With DFT (r2SCAN), we obtain for ordered Hf$_{0.5}$Zr$_{0.5}$Au$_{3}$ (space group C2/m) a cell volume per atom of 18.2 Å^3/atom.